Calculations on GeMn2S4 (Fd-3m) with r2SCAN yield an EFG tensor eigenvalue Vzz for Mn of 2.29 ×10²¹ V/m², a ηQ(Mn) of 0.12, a magnitude of the Mn quadrupole coupling constant of 18.2 MHz, a max. NQR freq. (Mn) of 5.46 MHz, an EFG tensor eigenvalue Vzz for Ge of -0.07 ×10²¹ V/m² and a ηQ(Ge) of 0.48.
With r2SCAN, we obtain for KSnF5 (C2/c) a heat of formation of -2.9 eV/atom.
Calculations on Sn(In) in In3Ru (P4_2/mnm) (on the 8j site with fractional coordinates 0.34, 0.34, 0.26) with r2SCAN with HSE06 band edges yield a charge-state transition level (+1/0) referenced to the VBM of 0.54 eV and a charge-state transition level (+1/0) under the CBM of 0.02 eV.
With HSE06 + spin-orbit coupling, we obtain for conduction electrons in AlHf2Pt2Sb (I-42d) a Seebeck coefficient α for a doping density of 1e+18/cm³ at room temperature of -484 μV K⁻¹, a Seebeck coefficient α for a doping density of 1e+19/cm³ at room temperature of -293 μV K⁻¹, a Seebeck coefficient α for a doping density of 1e+20/cm³ at room temperature of -153 μV K⁻¹ and a Seebeck coefficient α for a doping density of 1e+21/cm³ at room temperature of -49 μV K⁻¹.
Calculations on a cubic NbFeSb(110)/cubic Ca3BiN(110) heterostructure with r2SCAN+rVV10 with HSE06 band edges yield an Ev(NbFeSb) - Ev(Ca3BiN) of -0.399 eV and an Ec(NbFeSb) - Ec(Ca3BiN) of 0.149 eV.
With DD-r2SCANH with spin-orbit coupling, we obtain for GeO7Sr3Ti (I4mm) a computed band-gap energy of 4.3 eV.
With r2SCAN, we obtain for AlInMg14 (P4/mmm) an occupation n_5s per In atom of 1.7, an In 5s-band center vs. EF (occupied states) of -5.71 eV, an occupation n_5p per In atom of 3.7, an In 5p-band center vs. EF (occupied states) of -2.59 eV, an occupation n_3p per Al atom of 3.6 and an Al 3p-band center vs. EF (occupied states) of -2.42 eV.
Calculations on AgCrO4Rb (P31c) with HSE06 yield a computed band-gap energy of 3.6 eV.